K$_2$Hg$_3$Ge$_2$S$_8$ [#5] was studied in r2SCAN+rVV10, where its Ge 4p orbital occupancy per atom equals 2.2, its S 3p orbital occupancy per atom equals 4.8 and its DOS-weighted average of E − E$_{VBM}$ over occupied S 3p states equals -2.41 eV.

EuZn$_2$Sn$_2$ [#11] was studied in r²SCAN, where its Eu 5d orbital occupancy per atom equals 1.8, its occupied Eu 5d band centre relative to E$_F$ equals -3.39 eV, its Eu 4f orbital occupancy per atom equals 6.9, its occupied Eu 4f band centre relative to E$_F$ equals -0.51 eV, its Zn 3d orbital occupancy per atom equals 10 and its occupied Zn 3d band centre relative to E$_F$ equals -8.00 eV.

Cu2HgSnS4 [I-42m] was studied in r²SCAN, where its Cu 3d orbital occupancy per atom equals 9.7, its occupied Cu 3d band centre relative to E$_F$ equals -1.91 eV, its Hg 5d orbital occupancy per atom equals 10, its occupied Hg 5d band centre relative to E$_F$ equals -7.38 eV, its Sn 5s orbital occupancy per atom equals 1.3 and its occupied Sn 5s band centre relative to E$_F$ equals -9.12 eV.

Ti$_3$Ni$_4$Ge$_2$Si$_2$ [#71] was studied in r²SCAN, where its Ti 3d orbital occupancy per atom equals 3.0, its occupied Ti 3d band centre relative to E$_F$ equals -2.28 eV, its Ni 3d orbital occupancy per atom equals 8.9, its occupied Ni 3d band centre relative to E$_F$ equals -2.71 eV, its Ge 4s orbital occupancy per atom equals 1.4 and its occupied Ge 4s band centre relative to E$_F$ equals -9.61 eV.

Ti$_2$Se$_3$ [#15] was studied in r²SCAN, where its Ti 3d orbital occupancy per atom equals 2.8, its occupied Ti 3d band centre relative to E$_F$ equals -2.74 eV, its Se 4p orbital occupancy per atom equals 4.6 and its occupied Se 4p band centre relative to E$_F$ equals -3.83 eV.

Within r²SCAN, NbW$_4$Ir$_5$ [#123] is found to have a Nb 4d orbital occupancy per atom of 4.2, an occupied Nb 4d band centre relative to E$_F$ of -2.52 eV, a W 5d orbital occupancy per atom of 4.9, an occupied W 5d band centre relative to E$_F$ of -3.28 eV, an Ir 5d orbital occupancy per atom of 7.8 and an occupied Ir 5d band centre relative to E$_F$ of -3.58 eV.

Au10Al2Bi [Fmmm] was studied in r²SCAN, where its Bi 6p orbital occupancy per atom equals 3.0 and its occupied Bi 6p band centre relative to E$_F$ equals -3.50 eV.

RaFeTeO$_6$ [#149] was studied in r2SCAN+U, where its O 2p orbital occupancy per atom equals 5.0 and its DOS-weighted average of E − E$_{VBM}$ over occupied O 2p states equals -2.81 eV.

Fe3Ru [P4/mmm] was studied in r²SCAN, where its Fe 3d orbital occupancy per atom equals 6.7, its occupied Fe 3d band centre relative to E$_F$ equals -2.70 eV, its Ru 4d orbital occupancy per atom equals 7.4 and its occupied Ru 4d band centre relative to E$_F$ equals -2.75 eV.

Within r2SCAN+rVV10, Cs$_3$Hg$_2$Br$_5$Cl$_2$ [#139] is found to have a Cl 3p orbital occupancy per atom of 5.7 and a DOS-weighted average of E − E$_{VBM}$ over occupied Cl 3p states of -1.93 eV.

Within r2SCAN+U, LiInNpCl$_6$ [#163] is found to have a Cl 3p orbital occupancy per atom of 5.4 and a DOS-weighted average of E − E$_{VBM}$ over occupied Cl 3p states of -2.58 eV.

Within r²SCAN, Li2B10H10 [P6422] is found to have a B 2p orbital occupancy per atom of 2.5, a DOS-weighted average of E − E$_{VBM}$ over occupied B 2p states of -2.95 eV, a H 1s orbital occupancy per atom of 1.0 and a DOS-weighted average of E − E$_{VBM}$ over occupied H 1s states of -3.50 eV.

Within r²SCAN, Ni$_2$RhPt [#139] is found to have a Ni 3d orbital occupancy per atom of 8.7, an occupied Ni 3d band centre relative to E$_F$ of -2.15 eV, a Rh 4d orbital occupancy per atom of 8.3, an occupied Rh 4d band centre relative to E$_F$ of -2.81 eV, a Pt 5d orbital occupancy per atom of 9.0 and an occupied Pt 5d band centre relative to E$_F$ of -3.79 eV.

Within r2SCAN+rVV10, La$_4$Bi$_2$Sb [#122] is found to have a La 5d orbital occupancy per atom of 2.1, an occupied La 5d band centre relative to E$_F$ of -2.05 eV, a La 4f orbital occupancy per atom of 0.1, an occupied La 4f band centre relative to E$_F$ of -1.66 eV, a Bi 6s orbital occupancy per atom of 1.6 and an occupied Bi 6s band centre relative to E$_F$ of -10.92 eV.

Within r2SCAN+rVV10, Cs$_3$Ta$_2$Ni$_3$S$_8$ [#5] is found to have a Cs 5p orbital occupancy per atom of 6.0, a DOS-weighted average of E − E$_{VBM}$ over occupied Cs 5p states of -8.88 eV, a Ni 3d orbital occupancy per atom of 8.7, a DOS-weighted average of E − E$_{VBM}$ over occupied Ni 3d states of -2.04 eV, a Ta 5d orbital occupancy per atom of 3.9 and a S 3p orbital occupancy per atom of 4.7.

Within r2SCAN+U, CsYbCoO$_3$ [#63] is found to have a Co 3d orbital occupancy per atom of 7.2, a DOS-weighted average of E − E$_{VBM}$ over occupied Co 3d states of -3.35 eV, an O 2p orbital occupancy per atom of 5.1 and a DOS-weighted average of E − E$_{VBM}$ over occupied O 2p states of -2.83 eV.